Simulation summary

CoCN2 (P63/mmc) by r2SCAN-L → cell volume 71.35 Å³, number of atoms in the cell 8, volume per atom 8.919 Å³
Au1 Ca2 Cl1 O2 (R-3m) by PBEsol → cell volume (hexagonal axes) 333.8 Å³, number of atoms in the cell 18, volume per atom 18.55 Å³
Ca1 Co1 F6 Na1 (P321) by r2SCAN+U → cell volume 366.1 Å³, number of formula units Z 3
Al2 Ga1 In1 N4 (C2/m) by SevenNet-0 (machine-learned potential) → cell volume 157.4 Å³, number of formula units Z 2
Cu1 Ge2 In1 O6 (R3) by PBEsol → cell volume (hexagonal axes, 30 atoms) 322.8 Å³
Al4 Ta1 Ti1 (Imma) by MACE-MPA-0 (machine-learned potential) → cell volume (24 atoms) 381.4 Å³
Al1 Rh1 Yb1 (Pnma) by r2SCAN → cell volume (12 atoms) 224.0 Å³
Sr2CuO3 (distrontium cuprate) (Immm) by r2SCAN → cell volume 174.6 Å³, number of atoms in the cell 12, volume per atom 14.55 Å³
Re1 Ru9 (P-6m2) by PET-OMat-S (machine-learned potential) → cell volume (10 atoms) 138.9 Å³, volume per atom 13.89 Å³
F6 Ge1 Hg1 (R-3) by r2SCAN → cell volume (hexagonal axes, Z = 3) 320.3 Å³
BaThN2 (R-3m) by r2SCAN → cell volume (hexagonal axes, 12 atoms) 238.9 Å³, volume per atom 19.91 Å³
Na2 Rb2 Te4 Zr1 (C222) by r2SCAN+rVV10 → cell volume 736.2 Å³, number of formula units Z 2
F4 Fe1 Li1 (I41/amd) by PBE (remark: not the ground state) → cell volume 282.2 Å³, number of atoms in the cell 24
P4O6 (phosphorus trioxide) (P21/m) by r2SCAN+rVV10 → cell volume (Z = 2) 296.6 Å³
S3 Sc3 Se3 Y1 (R3) by HSE06 → cell volume (hexagonal axes) 708.8 Å³, number of atoms in the cell 30, volume per atom 23.63 Å³
Eu1 Os4 Si2 Ta2 (I4/mmm) by r2SCAN → cell volume (Z = 2) 306.5 Å³, volume per atom 17.03 Å³
Ga4 S1 Sb2 Sn1 (I-42m) by r2SCAN+rVV10 → cell volume 424.3 Å³, number of atoms in the cell 16
ferroelectric lithium niobate (R3c) by PET-OMat-S (machine-learned potential) → cell volume (hexagonal axes) 331.8 Å³, number of formula units Z 6, volume per atom 11.06 Å³
Sb (antimony) (P6/mmm) by SevenNet-0 (machine-learned potential) → cell volume 28.98 Å³, number of atoms in the cell 1
LuSbO2 (C2/m) by SevenNet-0 (machine-learned potential) → cell volume (8 atoms) 138.4 Å³
NaCa4Al3O9 (R-3) by r2SCAN → cell volume (hexagonal axes, 102 atoms) 1372 Å³, volume per atom 13.45 Å³
Ag5 Lu1 (C2/m) by PBEsol → cell volume 215.7 Å³, number of atoms in the cell 12, volume per atom 17.98 Å³
Al1 S2 Sn1 (R-3m) by PBEsol → cell volume (hexagonal axes) 249.7 Å³, number of formula units Z 3, volume per atom 20.81 Å³
β-Sn3N4 (P63/m) by PBEsol → cell volume (14 atoms) 232.1 Å³
Ru1 Zr4 (I4/m) by r2SCAN → cell volume (Z = 2) 207.3 Å³
ScCo2 (Fd-3m) by HSE06 → cell volume 361.0 Å³, number of formula units Z 8, volume per atom 15.04 Å³
Mo1 Re1 Te4 (P-6m2) by LDA → cell volume (Z = 1) 142.1 Å³
C18H17NO4 (P-1) by r2SCAN+rVV10 → cell volume 742.4 Å³, number of formula units Z 2
Al8 Ge1 (I4/mmm) by PET-MAD-S 1.6 (machine-learned potential) → cell volume 290.8 Å³, number of formula units Z 2
MoAg (Cmmm) by PBE → cell volume 65.69 Å³, number of formula units Z 2, volume per atom 16.42 Å³
Ba1 Zn1 (P4/mmm) by MS2 → cell volume (Z = 1) 66.52 Å³
ZrTe3O8 (Ia-3) by PBE → cell volume (96 atoms) 1569 Å³